First-principles data

formula  symmetry  theory  result
monoclinic Na3Ag2AuF6  C2/m, No. 12  PET-MAD-S 1.6 (machine-learned potential)  enthalpy of formation -2.0 eV per atom
monoclinic TaPtTe3  C2/m, No. 12  r²SCAN+rVV10  density 9.66 g/cm³; decomposition energy ΔEd (compound minus competing phases) 79 meV atom⁻¹; E_coh 4.78 eV per atom; density of states at the Fermi level 0.41 per eV per atom